## layered LiCoO2 (space group R-3m)
RPBE results
cell volume V (hexagonal axes): 101.7 Å³
number of atoms in the cell: 12

## LaLu2In (space group P4/mmm)
hybrid DFT (HSE06) results
volume of the unit cell: 120.6 Å³
number of formula units Z: 1

## HgSbAs (space group R3m)
PET-OMat-S (machine-learned potential) results
remark: doubtful: it relaxed to a cell whose proportions differ from the given one's by over 8%
unit cell volume (hexagonal axes, 9 atoms): 277.5 Å³

## B20 CoSi (space group P213)
SCAN results
volume of the unit cell (Z = 4): 83.19 Å³